First-principles data

Q: What does r²SCAN+rVV10 shifted to the HSE06 gap give for Cs2Rb3H5 (space group C2/m)?
A: The RI (long-wavelength limit) is 1.65, the optical permittivity ε_opt is 2.74, the RI at 589 nm is 1.71, the long-wavelength Δn is 0.011, the Δn at 589 nm is 0.013 and the Abbe number Vd is 16.

Q: What does LAK give for Ru7Pd (space group Im-3m)?
A: The atomic volume is 14.7 Å³/atom.